DFT (PBEsol) gives Sc2AlY3N6 (space group P2/m) a unit cell volume (Z = 1) of 147.9 Å³.
hybrid DFT (HSE06) predicts that TlMg7RhSn15O40 (space group P1, no. 1) has a cell volume (Z = 1) of 833.9 Å³.
revPBE gives L12 ScPt3 (space group Pm-3m) a unit cell volume of 65.20 Å³ and a number of atoms in the cell of 4.
DFT (r2SCAN) gives CoNi8Cu6 (space group I4/m, no. 87) a cell volume V (30 atoms) of 326.4 Å³.